r2SCAN+rVV10 run on rhombohedral Cs₃K₃PbI₈ (space group R3̄m, #166) finished: formation energy per atom = -1.52 eV/atom